A Ti$_{Al}$ center in amorphous O$_{0.625}$Al$_{0.25}$Hf$_{0.125}$ (mean of the individual site values) was studied in HSE06 (remark: this method failed its lab check; a learned potential made the glass), where its effective Hubbard U in charge state 0 equals 1.60 eV.
A H$_{O}$ center in amorphous Al$_{0.4286}$O$_{0.4286}$N$_{0.1429}$ (mean of the individual site values) was studied in HSE06 (remark: this method failed its lab check in oxides; a learned potential made the glass), where its effective Hubbard U in charge state 0 equals -0.74 eV.
Within HSE06, holes trapped by the film itself in amorphous O$_{0.6667}$Ti$_{0.3333}$ (mean of the individual site values) (remark: this method failed its lab check; a learned potential made the glass) is found to have an effective Hubbard U in charge state +1 of -1.05 eV.
Within HSE06, interstitial O in amorphous Nb2O5 (mean over sites) (remark: this method failed its lab check; a learned potential made the glass) is found to have an effective Hubbard U in charge state 0 of 0.94 eV and an effective Hubbard U in charge state -1 of -1.26 eV.
A N$_{O}$ center in amorphous O$_{0.625}$Al$_{0.25}$Si$_{0.125}$ (mean of the individual site values) was studied in HSE06 (remark: this method failed its lab check; a learned potential made the glass; HSE06 spreads holes too much in silica), where its effective Hubbard U in charge state 0 equals 1.03 eV.
Within HSE06, P on Si's site in amorphous Si2N2O (mean over sites) (remark: this method failed its lab check in oxides; a learned potential made the glass) is found to have an effective Hubbard U in charge state 0 of -0.62 eV.
Within HSE06, S on O's site in amorphous Hf2Si2O5N2 (mean over sites) (remark: this method failed its lab check in oxides; a learned potential made the glass; only 3 of 6 sites gave a value) is found to have an effective Hubbard U in charge state +1 of -0.90 eV.
Within HSE06, a Pb$_{Hf}$ center in amorphous O$_{0.6667}$Hf$_{0.1667}$Si$_{0.1667}$ (mean of the individual site values) (remark: this method failed its lab check; a learned potential made the glass) is found to have an effective Hubbard U in charge state -1 of -0.55 eV.
Within HSE06, a Pt$_{i}$ center in amorphous N-Si (42.9 at.% Si, balance N) (mean of the individual site values) (remark: this method failed its lab check in oxides; a learned potential made the glass; only 2 of 6 sites gave a value) is found to have an effective Hubbard U in charge state +2 of 0.69 eV.